HgFe2Se4 (I-42m)
functional: r2SCAN+rVV10
unit cell volume (14 atoms): 340.2 Å³
volume per atom: 24.30 Å³

Rb2Te5 (C2/m, no. 12)
functional: LDA
cell volume: 501.4 Å³
number of formula units Z: 2